{"compound": "MgZrZn", "space_group": "P4/nmm, #129", "system": "+1.2% biaxial strain parallel to (001)", "method": "PET-MAD-S 1.6 (machine-learned potential)", "remark": "doubtful: it relaxed to a cell whose proportions differ from the given one's by over 8%", "energy relative to the unstrained cell [meV/atom]": 1.321, "mean in-plane stress, positive in tension [GPa]": 0.884}
{"compound": "MgHgS2", "space_group": "P3m1, #156", "system": "+0.75% axial strain in the [1-100] direction", "method": "DFT (PBEsol)", "energy relative to the unstrained cell [meV/atom]": 0.197, "uniaxial stress, positive in tension [GPa]": 0.353}
{"compound": "MgGeO3", "space_group": "P21/m, #11", "system": "+1.5% axial strain in the [010] direction", "method": "MACE-MPA-0+D3(BJ) (machine-learned potential)", "energy relative to the unstrained cell [meV/atom]": 2.147, "uniaxial stress, positive in tension [GPa]": 3.707}
{"compound": "SnC", "space_group": "P3m1", "system": "+2.4% biaxial strain in the (0001) plane, other dimensions held", "method": "MACE-MPA-0 (machine-learned potential)", "energy relative to the unstrained cell [meV/atom]": 14.93, "mean in-plane stress, positive in tension [GPa]": 5.501}
{"compound": "Hf3InP", "space_group": "Cmcm, #63", "system": "+2.4% uniaxial deformation along [010], cell otherwise fixed", "method": "MACE-MPA-0 (machine-learned potential)", "energy relative to the unstrained cell [meV/atom]": 4.298, "uniaxial stress, positive in tension [GPa]": 2.736}
{"compound": "In2TiF6", "space_group": "P-3m1, #164", "system": "+2.4% axial strain in the [1-100] direction", "method": "PET-MAD-S 1.6 (machine-learned potential)", "energy relative to the unstrained cell [meV/atom]": 0.553, "uniaxial stress, positive in tension [GPa]": 0.351}
{"compound": "MgZnTe2", "space_group": "Pmc21, #26", "system": "+2.4% biaxial strain parallel to (100)", "method": "CHGNet 0.3.0 (machine-learned potential)", "energy relative to the unstrained cell [meV/atom]": 4.929, "mean in-plane stress, positive in tension [GPa]": 1.001}